Simulation summary

optPBE-vdW gives GaOs2Co2 (Cm) a unit cell volume (Z = 2) of 129.1 Å³.

PET-OMat-S (machine-learned potential) predicts that Mg3Zn2S5 (R3m) has a volume of the unit cell (hexagonal axes) of 657.2 Å³ and a number of formula units Z of 3.

r²SCAN+rVV10 predicts that Tl4TeSe2 (Cmcm) has a conventional cell volume of 909.7 Å³, a number of formula units Z of 4 and a volume per atom of 32.49 Å³.

r2SCAN gives ThOsSi3 (I4mm) a unit cell volume of 179.0 Å³ and a number of atoms in the cell of 10.

LDA predicts that SnBi (Fm-3m) has a unit-cell volume of 237.8 Å³ and a number of formula units Z of 4.

MACE-MPA-0 (machine-learned potential) gives Al4CdMgO8 (F-43m) a volume of the conventional unit cell of 576.3 Å³ and a number of formula units Z of 4.

r2SCAN gives Pt6RhMg (P4/mmm) a unit cell volume of 120.9 Å³ and a number of formula units Z of 1.

r2SCAN gives Cd2RaP2 (P-3m1) a cell volume of 134.1 Å³, a number of atoms in the cell of 5 and a volume per atom of 26.82 Å³.